Simulation summary

## CaY2GeO6 (R-3, #148)
r2SCAN results
volume of the conventional unit cell (hexagonal axes): 376.5 Å³
number of formula units Z: 3
volume per atom: 12.55 Å³